Calculated properties

Within r2SCAN+rVV10, Co2NbS3 (P21/m, monoclinic) is found to have a calculated density of 4.84 g cm⁻³.

The 121Sb Mössbauer effect in ordered AlSb0.25As0.75 (P-43m, cubic) was studied in r2SCAN+rVV10, where its chemical isomer shift of antimony with respect to InSb equals 1.76 mm/s and its quadrupolar coupling constant at the Sb nucleus equals 0.00 mm/s.

CdHg6S7 (R3m, rhombohedral) was studied in r2SCAN, where its minimum optical phonon frequency ω_min at the Γ point (imaginary modes negative) equals 15.08 1/cm.

SrPdGe2 (R-3m, rhombohedral) was studied in r2SCAN, where its modulus of the palladium nuclear quadrupole coupling e²Qq/h equals 71.5 MHz, its frequency of the uppermost Pd NQR line equals 21.5 MHz, its zz component of the Ge electric-field-gradient tensor in its principal axis system equals -0.76 ×10²¹ V/m², its asymmetry parameter of the electric field gradient at Ge equals 0.00, its modulus of the germanium nuclear quadrupole coupling e²Qq/h equals 3.60 MHz and its frequency of the uppermost Ge NQR line equals 0.599 MHz.